Simulation summary

## Ag3TaTe2Se2 in Cmm2, no. 35
r²SCAN+rVV10 results
heat capacity Cv at 50 K: 91.2 J/(mol K)
heat capacity Cv at 100 K: 150.4 J/(mol K)
heat capacity Cv at 200 K: 184.0 J/(mol K)
heat capacity Cv at 298 K: 192.0 J/(mol K)
heat capacity Cv at 600 K: 197.6 J/(mol K)
heat capacity Cv at 1000 K: 199.2 J/(mol K)

## ScNbO4 in I4_1/a, no. 88
r2SCAN results
heat capacity Cv at 50 K: 14.4 J/(mol K)
heat capacity Cv at 100 K: 43.8 J/(mol K)
heat capacity Cv at 200 K: 87.6 J/(mol K)
heat capacity Cv at 298 K: 111.6 J/(mol K)
heat capacity Cv at 600 K: 137.4 J/(mol K)
heat capacity Cv at 1000 K: 145.2 J/(mol K)

## 4H-NbSe2
r²SCAN+rVV10 results
heat capacity Cv at 50 K: 19.2 J/(mol K)
heat capacity Cv at 100 K: 46.8 J/(mol K)
heat capacity Cv at 200 K: 65.4 J/(mol K)
heat capacity Cv at 298 K: 70.5 J/(mol K)
heat capacity Cv at 600 K: 73.8 J/(mol K)
heat capacity Cv at 1000 K: 74.4 J/(mol K)
experiment: NbSe2 (P63/mmc): heat capacity 73.52 J/(mol K) (298.15 K)

## LiPr2OsO6 in P21/c
r2SCAN results
heat capacity Cv at 50 K: 34 J/(mol K)
heat capacity Cv at 100 K: 84 J/(mol K)
heat capacity Cv at 200 K: 159 J/(mol K)
heat capacity Cv at 298 K: 197 J/(mol K)
heat capacity Cv at 600 K: 234 J/(mol K)
heat capacity Cv at 1000 K: 244 J/(mol K)